Within r2SCAN, orthorhombic LaAg6In6 (Immm) is found to have an elastic stiffness constant C11 of 115 GPa, an elastic stiffness constant C12 of 49.8 GPa, an elastic stiffness constant C13 of 56.0 GPa, an elastic stiffness constant C22 of 148 GPa, an elastic stiffness constant C23 of 45.6 GPa and an elastic stiffness constant C33 of 135 GPa.